Pnnm Pd2B(010) on Fm-3m BaO(100) was studied in r2SCAN+rVV10 (remark: this method failed a lab check: work of separation), where its work of separation equals 0.950 J m⁻². Within r2SCAN+rVV10, Na(110) on Sc-ended ScB2(0001) (aluminium diboride structure) is found to have a work of separation of 1.01 J m⁻², a work of adhesion (capped at twice the metal surface energy) of 0.53 J m⁻², a contact angle of 0 deg and an interface distance d_int of 3.13 Å. the Cr(110)/BaF₂(111) interface was studied in r2SCAN+rVV10 (remark: this method failed a lab check: a work of adhesion's change between two substrates), where its work of separation equals 0.72 J m⁻², its work of adhesion (capped at twice the metal surface energy) equals 0.72 J m⁻² and its contact angle equals 140 deg. Within r2SCAN+rVV10, Cu₂O(111) grown on Tl₂BeF₄(100) is found to have a work of separation of 0.63 J m⁻², a minimum distance across the interface d_min of 1.89 Å and an interface dipole potential step ΔV of 0.39 eV.